Measurements on unstrained AlNbO4 (C2/m) find a static permittivity of 12 (ceramic, at microwave frequency). When AlNbO4 (Pbcn) (+2.4% biaxial strain in the (001) plane) is calculated with DFT (r2SCAN), the static k value is 122.
In the lab, unstrained GaN (wurtzite, P63mc) shows a static permittivity of 9. When GaN (under biaxial strain of +1.2% in the (11-20) plane) is calculated with DFT-PBE, the static k value is 11.
We ran DFT (r2SCAN) on TlSbSe2 (R3m) and found that its static k value is 114.
We ran DFT-PBE on corundum-type In2O3 (R-3c, #167) (remark: doubtful) and found that its static k value is 14.